Simulation summary

Formula	Symmetry	Theory	Result
Y3FeO6	Cmc21	r2SCAN+U	volume of the conventional unit cell 533.2 Å³; number of atoms in the cell 40
TiV2WN4	Pmm2	PET-OMat-S (machine-learned potential)	volume of the conventional unit cell (Z = 1) 74.70 Å³; volume per atom 9.337 Å³
Zn3MnFe8O16	P-4m2	r2SCAN+U	cell volume V 303.8 Å³; number of atoms in the cell 28
monoclinic C4H8K2N4NiO10	P21/c	r2SCAN+U+rVV10	unit cell volume 562.0 Å³; number of atoms in the cell 58
monoclinic SnSiO4	P2	MACE-MPA-0+D3(BJ) (machine-learned potential)	volume of the unit cell (18 atoms) 251.7 Å³
orthorhombic Cr11Si24S	F222	r2SCANh	unit cell volume 1678 Å³; number of formula units Z 4
TaPt6Pb	P4/mmm	GGA-PBEsol	cell volume (8 atoms) 129.7 Å³
rhombohedral BiSb2TeBr	R3m	rev-vdW-DF2	cell volume (hexagonal axes) 511.8 Å³; number of formula units Z 3
cubic europium titanate	Pm-3m	r²SCAN	unit cell volume 59.20 Å³; number of formula units Z 1
trigonal H2AsPZrO6	P3	HSE06+D3	unit cell volume 145.1 Å³; number of atoms in the cell 11
TaNbP2	Imm2	LAK	cell volume V 130.6 Å³; number of formula units Z 2; volume per atom 16.32 Å³
AgInTe2	P-4m2	GGA-PBEsol	cell volume 132.0 Å³; number of atoms in the cell 4
cubic HgMoTa2	Fm-3m	PET-MAD-S 1.6 (machine-learned potential)	unit cell volume 284.2 Å³; number of formula units Z 4
hexagonal Pb3Zr5	P63/mcm	BLYP	volume of the unit cell 399.4 Å³; number of atoms in the cell 16
orthorhombic lithium aluminum selenide	Fdd2	HSE	volume of the unit cell (Z = 8) 740.4 Å³
tetragonal SnAl2Se	I-42d	PET-OMAD-S (machine-learned potential)	cell volume V (16 atoms) 426.1 Å³
rocksalt lanthanum nitride	-	r²SCAN	cell volume (Z = 4) 149.4 Å³
monoclinic lead nickel tungstate	C2/m	r²SCAN	volume of the unit cell 251.2 Å³; number of atoms in the cell 20; volume per atom 12.56 Å³
orthorhombic Cs2Se2S	Cmc21	r2SCAN+rVV10	unit cell volume 732.0 Å³; number of formula units Z 4; volume per atom 36.60 Å³
monoclinic PdPtF8	C2	PET-MAD-S 1.6 (machine-learned potential)	volume of the unit cell 254.5 Å³; number of atoms in the cell 20; volume per atom 12.73 Å³
cubic Ca3AsBi	Pm-3m	PET-OMat-S (machine-learned potential)	cell volume (5 atoms) 169.1 Å³
monoclinic MoW2Se2S2Te2	Cm	PET-OMAD-S+D3(BJ) (machine-learned potential)	unit cell volume (Z = 2) 347.6 Å³
hexagonal Sn3Hf5	P63/mcm	r2SCAN0	volume of the conventional unit cell (Z = 2) 347.2 Å³
monoclinic Ni3Pd2Co2	Cm	r²SCAN	volume of the conventional unit cell (14 atoms) 168.1 Å³
monoclinic HfSTe	P2/m	r2SCAN+D3(BJ)	cell volume V 160.2 Å³; number of atoms in the cell 6; volume per atom 26.70 Å³
rhombohedral Pt2NaS3	R-3m	optB86b-vdW	volume of the unit cell (hexagonal axes) 733.0 Å³; number of atoms in the cell 36
tetragonal AlBi2Pd3Cl2	I-4m2	LDA	unit cell volume (16 atoms) 334.3 Å³
tetragonal Al3In2Sb5	I-4m2	GGA-PBEsol	unit cell volume 626.7 Å³; number of formula units Z 2
Mo5Ru3	P4/mmm	GGA-PBEsol	volume of the unit cell (8 atoms) 118.3 Å³
LaTiAs2	P4/nmm	r2SCAN+rVV10	unit-cell volume (Z = 2) 194.6 Å³
B1 cadmium oxide	-	GGA-PBE	unit cell volume (8 atoms) 109.4 Å³; volume per atom 13.68 Å³
TaNb5CN2	Cm	GGA-PBE	unit cell volume (18 atoms) 246.6 Å³